DFT results

Cu11Zn3GeS15 [Cm] (wavelength: 555, thickness: 200) was studied in r2SCAN, from the optical spectrum, where its ωp,intra equals 2.37 eV.

Within r2SCAN+rVV10, RbLaSe₄ [P4/nbm] (for T = 300 K) is found to have an upper cut-off frequency enclosing 50% of the integrated spectral thermal conductivity κ(ω) of 39 cm-1 and an upper cut-off frequency enclosing 90% of the integrated spectral thermal conductivity κ(ω) of 88 cm-1.

Within DFT (r2SCAN), the point defect Pb_Si in stannite Cu₂ZnSiTe₄ [I-42m] (substituted fraction x = 1/5) is found to have an a-axis length of 6.013 Å, a c-axis length of 12.00 Å, a ⟨dNN⟩ (dopant site, 4-fold coordination) of 2.878 Å and a lattice volume change on a per-atom basis of 2.075 %.

Within r2SCAN with HSE06 band edges, the point defect As_P in 2-MnP₄ (2i site at (0.3, 0.65, 0.42)) is found to have a ZPL energy for hole capture by the -1 charge state of 1.27 eV, a Franck-Condon shift dFC for capture of a hole by a center of charge -1 of 0.39 eV, a mean phonon energy Eph for capture of a hole by the -1 charge state of 39 meV, a Huang–Rhys factor (lower bound) for hole capture in the -1 charge state of 10.2, a classical nonradiative hole-trapping barrier (defect charge -1 before capture) of 0.49 eV and a luminescence band maximum for radiative capture of a hole by the defect with charge -1 of 0.88 eV.

The point defect Biᵢ in BiTa₇O₁₉ [P-6c2] was studied in hybrid DFT (HSE06) (remark: further charges may be stable), where its (3+/+) defect level above the top of the valence band equals 3.40 eV, its (3+/+) defect level below the bottom of the conduction band equals 1.02 eV, its (+/0) defect level above the top of the valence band equals 3.64 eV, its (+/0) defect level below the bottom of the conduction band equals 0.77 eV, its (0/−) defect level above the top of the valence band equals 3.78 eV and its (0/−) defect level below the bottom of the conduction band equals 0.63 eV.

Within DFT (r2SCAN), CsNaNbOF₅ [Pbcn] is found to have a principal EFG component Vzz at the Na site of -0.47 ×10²¹ V/m², a Na quadrupolar asymmetry parameter ηQ of 0.56, a magnitude of the Na quadrupole coupling constant of 1.19 MHz, a max. NQR freq. (Na) of 0.628 MHz, a principal EFG component Vzz at the Nb site of -11.7 ×10²¹ V/m² and a Nb quadrupolar asymmetry parameter ηQ of 0.16.

Within DFT (r2SCAN), B2 CdO is found to have a ΔHf of -0.8 eV per atom. As measured, CdO (Fm-3m) has a formation enthalpy of -63 kcal/mol, or -1.37 eV/atom (291 K).

A slab cut parallel to the (100) plane of Mg₄Pt₂Ga₃ (approximately 14 Å thick, indexed in the unit cell of the ordered structure) was studied in DFT-PBEsol, where its average DOS within approximately ±0.2 eV of the Fermi level equals 0.306 states/eV per atom.

Within hybrid DFT (HSE06), SrB₂PtO₆ [R-3] (P = 2 GPa) is found to have a theoretical band gap of 4.1 eV.

Within r2SCAN+rVV10, AgAl₂Te₃Br [Cm] is found to have a distance between the nearest aluminum and bromine atoms of 2.32 Å, a distance between the nearest aluminum and tellurium atoms of 2.60 Å and a distance between the nearest silver and tellurium atoms of 2.70 Å.

Within DFT (r2SCAN), Sc₃Ir₂In₄ [P-6] is found to have an atomic volume of 20 A^3/atom.

Rb₃Tl₃MgBr₈ [R-3m] was studied in r2SCAN+rVV10 shifted to the HSE06 gap, where its ordinary refractive index at 589 nm equals 1.84 and its c-axis refractive index at 589 nm equals 1.88.